DFT results

- Cu12Nb4Te15S [R3m]: HSEsol magnetic moment 0.00 μB per formula unit
- CeNiGe [#62]: DFT (r2SCAN) magnetic moment 0.00 μB per formula unit
- CsAs4O6F [C2/m]: HSE06+D3 magnetic moment 0.00 μB per formula unit
- La12Cu11CoO36 [#2]: hybrid DFT (HSE06) (remark: the magnetic order is undecided) magnetic moment 2.00 μB per formula unit